Calculated properties

[DFT (LDA)] C20H10N2 in P-1: electron band mass = 3.01 m₀